DFT results

r2SCAN gives orthorhombic Nb3V3Rh2 (No. 25) a total magnetic moment per formula unit of 0.00 μB.
PBE predicts that LiBO (Imma) has a net magnetic moment per formula unit of 0.00 μB.
r2SCAN predicts that orthorhombic TiIn2C (No. 63) has a total spin moment of 0.00 μB per formula unit.
r2SCAN predicts that MgHg(SeO3)2 (P21/c) has a magnetic moment of 0.00 μB/formula unit.